DFT results

DFT-HSE06 predicts that a (001) slab of Ba$_2$Pd(AsO$_4$)$_2$ (space group C2/m, No. 12) (O termination above O and Ba, from the bulk band edges) has a surface ionization energy of 6.59 eV.